Simulation summary

crystal	space group	method	maximum local spin magnetic moment μ$_{spin}$ within a sphere [μB]
CrFe$_2$SnC	#12	r²SCAN	2.40